{"compound": "rhodium iridium sulfide RhIrS3", "space_group": "R-3", "system": "temperature: 600, bands: hse06, carriers: electrons, doping: 19", "method": "phonons at Γ and the response to a field (r²SCAN+rVV10)", "static dielectric constant used in AMSET": 19.4, "effective polar-optical-phonon (POP) energy [meV]": 38}
{"compound": "platinum disulphide (PtS2)", "space_group": "P-3m1", "method": "phonons at Γ and the response to a field (r²SCAN+rVV10)", "static dielectric constant used in AMSET": 16.2, "effective polar-optical-phonon (POP) energy [meV]": 40}
{"compound": "ordered Cd0.5Zn0.5Sb", "space_group": "P2_12_12_1", "system": "temperature: 300, bands: hse06, carriers: electrons, doping: 19", "method": "phonons at Γ and the response to a field (r²SCAN+rVV10)", "static dielectric constant used in AMSET": 29.4, "effective polar-optical-phonon (POP) energy [meV]": 12}